Within DFT-r2SCAN, Ca2GaSnN (space group P21/m) is found to have an unscreened plasma frequency of 1.16 eV, an rms Fermi velocity ⟨v_F²⟩^(1/2) of 3.40 ×10⁵ m/s, a bulk resistivity × electron mean free path of 152 ×10⁻¹⁶ Ω m², a lowest Drude plasma frequency of 0.56 eV, a Drude plasma energy (maximum over directions) of 1.77 eV and a product of bulk resistivity and mean free path (ρ0λ) along the optimal axis of 80.0 ×10⁻¹⁶ Ω m².